Simulation summary

DFT (r2SCAN) gives SrCuInP2 [C2/m] a NN Cu–P separation of 2.33 Å, a NN In–P separation of 2.50 Å and a NN Sr–P separation of 3.05 Å.